{"formula": "AsCuS", "sg": "P-3m1", "case": "-2.4% equibiaxial strain in (10-10)", "xc": "r2SCAN+SOC", "density of states within about 0.2 eV of the Fermi energy [states/eV per atom]": 0.238, "total energy per atom referenced to zero strain [meV atom⁻¹]": 7.884, "mean in-plane stress (negative in compression) [GPa]": -2.888}
{"formula": "monoclinic Y2O3", "sg": "C2/m", "case": "electrons", "xc": "HSE06 + SOC", "absolute Seebeck coefficient S(T = 600 K) at doping level N = 1e+18 cm⁻³ [μV/K]": -606, "absolute Seebeck coefficient S(T = 600 K) at doping level N = 1e+19 cm⁻³ [μV/K]": -408, "absolute Seebeck coefficient S(T = 600 K) at doping level N = 1e+20 cm⁻³ [μV/K]": -220, "absolute Seebeck coefficient S(T = 600 K) at doping level N = 1e+21 cm⁻³ [μV/K]": -83}
{"formula": "CaAl2O4", "sg": "P21/m", "case": "-1.6% biaxial strain in the (001) plane", "xc": "HSE06", "lowest ω_opt(Γ) (< 0 if imaginary) [1/cm]": 164.7}
{"formula": "scandium digermanide (ScGe2)", "sg": "Cmcm", "case": "(151) surface plane", "xc": "r2SCAN", "workfunction [eV]": 3.65}